As on Zn's site in Rb2Zn2AsP [P-6m2] (site 1c at 1/3 2/3 0) was studied in r2SCAN+rVV10 with HSE06 band edges (remark: further charges may be stable), where its zero-phonon line for electron capture in charge state +1 equals 0.76 eV, its Franck–Condon relaxation energy on electron trapping by the +1 charge state equals 0.47 eV, its avg. phonon energy (e⁻ capture at q = +1) equals 21 meV, its lower bound on the Huang–Rhys factor S for electron capture in charge state +1 equals 22.0 and its classical barrier for nonradiative electron capture in the +1 charge state equals 0.04 eV.
Within r2SCAN with HSE06 band edges, K on Ba's site in BaHfSi3O9 [P-6c2] (remark: further charges may be stable) is found to have a zero-phonon line for electron capture in charge state 0 of 5.15 eV, a Franck–Condon relaxation energy on electron trapping by the 0 charge state of 1.48 eV, an avg. phonon energy (e⁻ capture at q = 0) of 72 meV, a lower bound on the Huang–Rhys factor S for electron capture in charge state 0 of 20.5, a classical barrier for nonradiative electron capture in the 0 charge state of 2.28 eV and an emission maximum assuming radiative electron capture by a center of charge 0 of 3.67 eV.
Within r2SCAN with HSE06 band edges, N on Zn's site in orthorhombic ZnSiN2 [Pna21] is found to have a zero-phonon line for electron capture in charge state 0 of 2.62 eV, a Franck–Condon relaxation energy on electron trapping by the 0 charge state of 3.20 eV, an avg. phonon energy (e⁻ capture at q = 0) of 21 meV, a lower bound on the Huang–Rhys factor S for electron capture in charge state 0 of 153.1 and a classical barrier for nonradiative electron capture in the 0 charge state of 0.03 eV.
A S_O center in hexagonal Sr2(NO3)(OH)3 [P-62m] (site 3f at 0.81 0 0) was studied in r2SCAN with HSE06 band edges (remark: further charges may be stable), where its zero-phonon line for electron capture in charge state +2 equals 2.85 eV.
O vacancy in Zr3SiO8 [I-42m] (site 8i at 0.2 0.2 0.42) was studied in r2SCAN with HSE06 band edges, where its zero-phonon transition energy for hole capture by the q = 0 defect equals 3.57 eV, its Franck–Condon shift for hole capture at charge 0 equals 1.54 eV, its mean energy of the phonons coupled to hole capture by a centre of charge 0 equals 57 meV, its HR factor S, lower limit (h⁺ capture, charge state 0) equals 27.0, its ΔEb (classical, nonradiative hole capture, q = 0) equals 0.67 eV and its luminescence band maximum for radiative capture of a hole by the defect with charge 0 equals 2.03 eV.
A V_As center in tetragonal ZnGa2SiAs4 [I-42m] was studied in r2SCAN with HSE06 band edges, where its zero-phonon line for electron capture in charge state 0 equals 0.86 eV, its Franck–Condon relaxation energy on electron trapping by the 0 charge state equals 0.33 eV, its avg. phonon energy (e⁻ capture at q = 0) equals 25 meV, its lower bound on the Huang–Rhys factor S for electron capture in charge state 0 equals 13.2, its classical barrier for nonradiative electron capture in the 0 charge state equals 0.21 eV and its emission maximum assuming radiative electron capture by a center of charge 0 equals 0.53 eV.
A Co_Lu center in rhombohedral LuBi3O6 [R-3] (site 3a at 0 0 0) was studied in r2SCAN with HSE06 band edges (remark: further charges may be stable; Its formation energy is below zero at every Fermi level, so either the crystal takes up this defect in bulk, or a competing phase that would limit it isn't listed), where its zero-phonon line for electron capture in charge state +1 equals 2.62 eV, its Franck–Condon relaxation energy on electron trapping by the +1 charge state equals 0.54 eV, its avg. phonon energy (e⁻ capture at q = +1) equals 50 meV, its lower bound on the Huang–Rhys factor S for electron capture in charge state +1 equals 10.9, its classical barrier for nonradiative electron capture in the +1 charge state equals 1.99 eV and its emission maximum assuming radiative electron capture by a center of charge +1 equals 2.08 eV.
Within r2SCAN with HSE06 band edges, interstitial Au in AuGaS2 [Cc] is found to have a zero-phonon transition energy for hole capture by the q = -1 defect of 1.16 eV, a Franck–Condon shift for hole capture at charge -1 of 0.57 eV, a luminescence band maximum for radiative capture of a hole by the defect with charge -1 of 0.58 eV and an emission FWHM at room temperature for hole capture in charge state -1 of 0.41 eV.
Ti on Ta's site in TbTaO4 [C2/c] was studied in r2SCAN with HSE06 band edges (remark: further charges may be stable), where its zero-phonon line for electron capture in charge state 0 equals 4.59 eV, its Franck–Condon relaxation energy on electron trapping by the 0 charge state equals 1.19 eV, its avg. phonon energy (e⁻ capture at q = 0) equals 52 meV, its lower bound on the Huang–Rhys factor S for electron capture in charge state 0 equals 22.8, its classical barrier for nonradiative electron capture in the 0 charge state equals 2.42 eV and its emission maximum assuming radiative electron capture by a center of charge 0 equals 3.40 eV.
W vacancy in ScWN3 [R3c] was studied in r2SCAN with HSE06 band edges (remark: further charges may be stable), where its zero-phonon transition energy for hole capture by the q = +1 defect equals 2.19 eV, its Franck–Condon shift for hole capture at charge +1 equals 1.41 eV, its mean energy of the phonons coupled to hole capture by a centre of charge +1 equals 76 meV, its HR factor S, lower limit (h⁺ capture, charge state +1) equals 18.6 and its ΔEb (classical, nonradiative hole capture, q = +1) equals 0.11 eV.
A F_O center in monoclinic LaSbO4 (lanthanum orthoantimonate) [P21/c] (site 4e at 0.09 0.12 0.33) was studied in r2SCAN with HSE06 band edges, where its zero-phonon transition energy for hole capture by the q = -1 defect equals 3.18 eV, its Franck–Condon shift for hole capture at charge -1 equals 1.41 eV, its mean energy of the phonons coupled to hole capture by a centre of charge -1 equals 52 meV, its HR factor S, lower limit (h⁺ capture, charge state -1) equals 27.4, its ΔEb (classical, nonradiative hole capture, q = -1) equals 0.55 eV and its luminescence band maximum for radiative capture of a hole by the defect with charge -1 equals 1.77 eV.
A S_O center in monoclinic YP5O14 (yttrium pentaphosphate) [C2/c] (site 8f at 0.08 0.07 0.09) was studied in r2SCAN with HSE06 band edges (remark: further charges may be stable), where its zero-phonon line for electron capture in charge state +1 equals 5.77 eV, its Franck–Condon relaxation energy on electron trapping by the +1 charge state equals 1.43 eV, its avg. phonon energy (e⁻ capture at q = +1) equals 74 meV, its lower bound on the Huang–Rhys factor S for electron capture in charge state +1 equals 19.4, its classical barrier for nonradiative electron capture in the +1 charge state equals 3.29 eV and its emission maximum assuming radiative electron capture by a center of charge +1 equals 4.34 eV.
Within r2SCAN with HSE06 band edges, a S_F center in triclinic ZnTaO3F [P-1] (remark: further charges may be stable) is found to have a zero-phonon line for electron capture in charge state 0 of 3.26 eV, a Franck–Condon relaxation energy on electron trapping by the 0 charge state of 1.12 eV, an avg. phonon energy (e⁻ capture at q = 0) of 45 meV, a lower bound on the Huang–Rhys factor S for electron capture in charge state 0 of 25.1, a classical barrier for nonradiative electron capture in the 0 charge state of 1.02 eV and an emission maximum assuming radiative electron capture by a center of charge 0 of 2.14 eV.
Within r2SCAN with HSE06 band edges, a S_Si center in diamond cubic silicon (remark: further charges may be stable) is found to have a zero-phonon line for electron capture in charge state +2 of 0.76 eV, a Franck–Condon relaxation energy on electron trapping by the +2 charge state of 0.09 eV, an avg. phonon energy (e⁻ capture at q = +2) of 41 meV, a lower bound on the Huang–Rhys factor S for electron capture in charge state +2 of 2.3, a classical barrier for nonradiative electron capture in the +2 charge state of 1.17 eV and an emission maximum assuming radiative electron capture by a center of charge +2 of 0.67 eV.
Within r2SCAN with HSE06 band edges, a Ga_Cu center in tetragonal AgCuGa2Se4 [I-4] (remark: further charges may be stable) is found to have a zero-phonon transition energy for hole capture by the q = 0 defect of 1.05 eV, a Franck–Condon shift for hole capture at charge 0 of 0.56 eV, a luminescence band maximum for radiative capture of a hole by the defect with charge 0 of 0.49 eV and an emission FWHM at room temperature for hole capture in charge state 0 of 0.40 eV.
An Al_Ca center in monoclinic CaAl2O4 (monocalcium aluminate) [P21/m] was studied in r2SCAN with HSE06 band edges, where its zero-phonon transition energy for hole capture by the q = 0 defect equals 4.89 eV, its Franck–Condon shift for hole capture at charge 0 equals 1.63 eV, its mean energy of the phonons coupled to hole capture by a centre of charge 0 equals 64 meV, its HR factor S, lower limit (h⁺ capture, charge state 0) equals 25.4, its ΔEb (classical, nonradiative hole capture, q = 0) equals 1.63 eV and its luminescence band maximum for radiative capture of a hole by the defect with charge 0 equals 3.26 eV.
Sn vacancy in Ag2BeSnS4 [I-4] was studied in r2SCAN with HSE06 band edges (remark: further charges may be stable), where its zero-phonon transition energy for hole capture by the q = -1 defect equals 1.04 eV.
Within r2SCAN with HSE06 band edges, Zn vacancy in HgZnS2 [Cm] (site 2a at 0.75 0 0.24) (remark: further charges may be stable) is found to have a zero-phonon transition energy for hole capture by the q = +1 defect of 0.82 eV and a ΔEb (classical, nonradiative hole capture, q = +1) of 0.01 eV.
Within r2SCAN with HSE06 band edges, Cl on S's site in pyrite-type RuS2 [Pa-3] is found to have a zero-phonon transition energy for hole capture by the q = 0 defect of 1.43 eV, a Franck–Condon shift for hole capture at charge 0 of 0.19 eV, a mean energy of the phonons coupled to hole capture by a centre of charge 0 of 37 meV, a HR factor S, lower limit (h⁺ capture, charge state 0) of 5.1, a ΔEb (classical, nonradiative hole capture, q = 0) of 2.00 eV and a luminescence band maximum for radiative capture of a hole by the defect with charge 0 of 1.24 eV.
Within HSE06, interstitial P in zinc-blende AlP [F-43m] is found to have a zero-phonon transition energy for hole capture by the q = 0 defect of 1.39 eV, a Franck–Condon shift for hole capture at charge 0 of 0.86 eV, a mean energy of the phonons coupled to hole capture by a centre of charge 0 of 23 meV, a HR factor S, lower limit (h⁺ capture, charge state 0) of 38.1, a ΔEb (classical, nonradiative hole capture, q = 0) of 0.08 eV and a luminescence band maximum for radiative capture of a hole by the defect with charge 0 of 0.53 eV.
Within r2SCAN with HSE06 band edges, an O_i center in orthorhombic CaSc2O4 (calcium scandate) [Cmcm] is found to have a zero-phonon line for electron capture in charge state +1 of 3.77 eV, a Franck–Condon relaxation energy on electron trapping by the +1 charge state of 1.18 eV, an emission maximum assuming radiative electron capture by a center of charge +1 of 2.59 eV and a free-to-bound emission linewidth at room temperature (electron capture in charge state +1) of 0.67 eV.
A Ru_i center in ceria (CeO2) [Fm-3m] was studied in HSE06, where its zero-phonon transition energy for hole capture by the q = +3 defect equals 2.09 eV, its Franck–Condon shift for hole capture at charge +3 equals 1.53 eV, its mean energy of the phonons coupled to hole capture by a centre of charge +3 equals 39 meV, its HR factor S, lower limit (h⁺ capture, charge state +3) equals 39.3 and its ΔEb (classical, nonradiative hole capture, q = +3) equals 0.05 eV.
A S_i center in alpha′-gallium(III) sulfide [Cc] was studied in r2SCAN with HSE06 band edges, where its zero-phonon transition energy for hole capture by the q = -2 defect equals 1.76 eV, its Franck–Condon shift for hole capture at charge -2 equals 0.74 eV, its mean energy of the phonons coupled to hole capture by a centre of charge -2 equals 20 meV, its HR factor S, lower limit (h⁺ capture, charge state -2) equals 37.6, its ΔEb (classical, nonradiative hole capture, q = -2) equals 0.36 eV and its luminescence band maximum for radiative capture of a hole by the defect with charge -2 equals 1.03 eV.
A V_Y center in monoclinic YSc3Se6 [P21/m] was studied in r2SCAN with HSE06 band edges, where its zero-phonon line for electron capture in charge state -1 equals 0.60 eV.